Computed values

- CrRhNi2 (F222): MACE-MPA-0 (machine-learned potential) conventional cell volume 192.8 Å³, number of atoms in the cell 16, volume per atom 12.05 Å³
- Ti2N (Fddd): GFN1-xTB (tight binding) conventional cell volume 293.6 Å³, number of atoms in the cell 24
- Sc2O2Se (P-3m1): r²SCAN+rVV10 conventional cell volume 71.00 Å³, number of formula units Z 1
- Sr4PBiO (I4mm): HSE06 conventional cell volume 410.7 Å³, number of atoms in the cell 14
- BaSrNi2O6 (P-6m2): PBEsol conventional cell volume 123.4 Å³, number of atoms in the cell 10
- GaAlO3 (Cm): SevenNet-0 (machine-learned potential) conventional cell volume 205.3 Å³, number of atoms in the cell 20, volume per atom 10.27 Å³
- WNb (Pm-3m): PET-OMAD-S (machine-learned potential) conventional cell volume (Z = 1) 33.06 Å³
- LiNO2 (Imm2): MACE-MPA-0 (machine-learned potential) conventional cell volume 85.67 Å³, number of atoms in the cell 8
- zinc difluoride (P3121): r2SCAN conventional cell volume (Z = 3) 120.5 Å³
- 2H-MoTe2 (P63/mmc): LDA conventional cell volume 142.3 Å³, number of formula units Z 2
- V2O3 (Ia-3): SevenNet-l3i5 (machine-learned potential) conventional cell volume 878.4 Å³, number of atoms in the cell 80
- SrZn2P2 (P-3m1): r²SCAN+rVV10 conventional cell volume 101.2 Å³, number of atoms in the cell 5
- W3Pb (Pm-3n): r²SCAN+rVV10 conventional cell volume 136.1 Å³, number of atoms in the cell 8, volume per atom 17.01 Å³
- SrCaS2O8 (R-3): PBEsol conventional cell volume (hexagonal axes) 459.2 Å³, number of formula units Z 3, volume per atom 12.75 Å³
- AlSiCN (P3m1): r2SCAN conventional cell volume (Z = 1) 41.48 Å³
- CmCd3O4 (Pm-3m): PBEsol conventional cell volume (8 atoms) 112.1 Å³